Rh<sub>3</sub>Ni<sub>3</sub>Ti<sub>2</sub> (Pmmm) / r2SCAN / second-order elastic constant C<sub>11</sub>: 336 GPa / second-order elastic constant C<sub>12</sub>: 159 GPa / second-order elastic constant C<sub>13</sub>: 186 GPa / second-order elastic constant C<sub>22</sub>: 327 GPa / second-order elastic constant C<sub>23</sub>: 169 GPa / second-order elastic constant C<sub>33</sub>: 318 GPa
NbTa<sub>2</sub>C<sub>2</sub> (C2/c) / r2SCAN / second-order elastic constant C<sub>11</sub>: 463 GPa / second-order elastic constant C<sub>12</sub>: 160 GPa / second-order elastic constant C<sub>13</sub>: 179 GPa / second-order elastic constant C<sub>22</sub>: 409 GPa / second-order elastic constant C<sub>23</sub>: 152 GPa / second-order elastic constant C<sub>33</sub>: 456 GPa
Sn<sub>2</sub>V<sub>4</sub>CN (P-3m1) / r2SCAN / second-order elastic constant C<sub>11</sub>: 243 GPa / second-order elastic constant C<sub>12</sub>: 109 GPa / second-order elastic constant C<sub>13</sub>: 82.0 GPa / second-order elastic constant C<sub>33</sub>: 255 GPa / second-order elastic constant C<sub>44</sub>: 67.7 GPa / second-order elastic constant C<sub>14</sub>: -2.1 GPa
Nb<sub>9</sub>IrS<sub>20</sub> (P-1) / r2SCAN+rVV10 / second-order elastic constant C<sub>44</sub>: 43.0 GPa / second-order elastic constant C<sub>55</sub>: 41.9 GPa / second-order elastic constant C<sub>66</sub>: 30.5 GPa / second-order elastic constant C<sub>14</sub>: 8.7 GPa / second-order elastic constant C<sub>15</sub>: 3.6 GPa / second-order elastic constant C<sub>16</sub>: 5.3 GPa